Calculated properties

Within HSEsol, ZrAuZn (space group P6_3/mmc, no. 194) is found to have a cell volume (Z = 2) of 102.7 Å³ and a volume per atom of 17.11 Å³.
Sr4SeS3 (space group C2/m, no. 12) was studied in r²SCAN+rVV10, where its unit cell volume equals 447.8 Å³ and its number of formula units Z equals 2.
InVMoO7 (space group R3m) was studied in DFT-r2SCAN, where its unit cell volume (hexagonal axes) equals 633.0 Å³ and its number of formula units Z equals 3.
Within DFT-r2SCAN, Fe15GaGe4 (space group R-3m) is found to have a volume of the unit cell (hexagonal axes, 60 atoms) of 717.0 Å³.
Within CHGNet 0.3.0 (machine-learned potential), Ta3Mo (space group P4/mmm, no. 123) is found to have a conventional cell volume of 70.46 Å³ and a number of formula units Z of 1.
Within DFT-r2SCAN, CsNS2O4F2 (space group P21/c) is found to have a unit cell volume (40 atoms) of 703.2 Å³.
Within PBE+D3(BJ), SnHgSeTe (space group Pmm2, no. 25) is found to have a unit-cell volume (Z = 1) of 110.6 Å³.
RbZn5 (space group P6/mmm, no. 191) was studied in r²SCAN+SOC, where its unit cell volume equals 120.2 Å³, its number of atoms in the cell equals 6 and its volume per atom equals 20.04 Å³.